We ran DFT (r2SCAN) on V4GeSiN2 in P-6m2 and found that its Curie temperature is 250 K, its T_MF is 491 K and its magnon bandwidth is 384 meV.

When Hg2RbFr3F9 in P-3m1 is calculated with DFT (r2SCAN), the Curie temperature is 114 K, the T_MF is 283 K and the Curie-Weiss temperature θ_CW is 251 K.